Computed values

We ran r2SCAN+rVV10 on Sr3Hg12TeS14 (space group C2) and found that its unit-cell volume is 1539 Å³ and its number of formula units Z is 2.
We ran DFT-PBE on Fe4 N1 (space group No. 221) (remark: doubtful) and found that its unit-cell volume is 54.77 Å³ and its number of atoms in the cell is 5.
We ran DFT-PBEsol on As1 N3 Zn2 (space group No. 36) and found that its unit-cell volume (Z = 4) is 274.2 Å³ and its volume per atom is 11.43 Å³.
When C49-TiSi2 is calculated with DFT-PBEsol, the unit-cell volume is 166.9 Å³ and the number of formula units Z is 4.